Simulation summary

Task: estimate the WC result for trigonal Hf3ZrW2Si6C12 (#157) (remark: doubtful: it includes the strain energy of another functional's geometry).
Answer: E_mix (ref. HfZrSi2C4 and HfWSi2C4, both P3m1) -10.36 meV per atom